DFT results

A Tb vacancy (V_Tb) in Cu1 Se7 Si1 Tb3 (P6_3) (in the growth that favours it most) was studied in r2SCAN with HSE06 band edges (remark: further charges may be stable), where its E_f(q = +1, E_F = E_VBM) equals 1.81 eV, its E_f(q = -1, E_F = E_VBM) equals 2.63 eV, its E_f(q = -2, E_F = E_VBM) equals 3.09 eV and its E_f(q = -3, E_F = E_VBM) equals 4.14 eV.
Ni substituting for Zr (Ni_Zr) in O8 Si1 Zr3 (I-42m) (site 4d at 0 0.5 0.25, in the growth that favours it most) was studied in r2SCAN with HSE06 band edges, where its E_f(q = -1, E_F = E_VBM) equals 4.11 eV, its E_f(q = -2, E_F = E_VBM) equals 6.17 eV and its E_f(q = -3, E_F = E_VBM) equals 11.54 eV.
Within r2SCAN with HSE06 band edges, an In vacancy (V_In) in Cu2 Ga1 In1 S4 (I-4) (in the growth that favours it most) (remark: further charges may be stable) is found to have an E_f(q = -3, E_F = E_VBM) of 4.80 eV.
Within r2SCAN with HSE06 band edges, a Zn interstitial defect (Zn_i) in β-Ga2O3 (in the growth that favours it most) (remark: further charges may be stable) is found to have an E_f(q = 0, E_F = E_VBM) of 5.08 eV.
Within r2SCAN+rVV10 with HSE06 band edges, Sr substituting for Rb (Sr_Rb) in Pt3 Rb2 S4 (Fmmm) (in the growth that favours it most) (remark: further charges may be stable) is found to have an E_f(q = +1, E_F = E_VBM) of 0.70 eV.
Within r2SCAN+rVV10 with HSE06 band edges, a Se antisite on the Mo site (Se_Mo) in Mo1 Se4 W1 (Cmm2) (in the growth that favours it most) (remark: further charges may be stable) is found to have an E_f(q = 0, E_F = E_VBM) of 2.64 eV, an E_f(q = -1, E_F = E_VBM) of 3.36 eV, an E_f(q = -2, E_F = E_VBM) of 4.62 eV and an E_f(q = -3, E_F = E_VBM) of 6.58 eV.
Within r2SCAN with HSE06 band edges, an Ag vacancy (Vac_Ag) in epsilon-Ag2V4O11 (in equilibrium with the phases into which the crystal would decompose) (remark: further charges may be stable) is found to have an E_f(q = 0, E_F = E_VBM) of 1.78 eV and an E_f(q = -1, E_F = E_VBM) of 2.33 eV.
Interstitial Ho in HoTaO4 (C2/c) (in the growth that favours it most) was studied in r2SCAN with HSE06 band edges, where its E_f(q = +3, E_F = E_VBM) equals -6.00 eV, its E_f(q = +2, E_F = E_VBM) equals -2.25 eV, its E_f(q = +1, E_F = E_VBM) equals 1.86 eV and its E_f(q = 0, E_F = E_VBM) equals 6.60 eV.